DFT results

half-Heusler SnPdTi in F-43m | r2SCAN + spin-orbit coupling | spin-orbit split-off energy 0.097 eV | hole-band spin splitting 0.00 meV | CB spin splitting 8 meV | spin-splitting parameter α of the conduction band 0.19 eV Å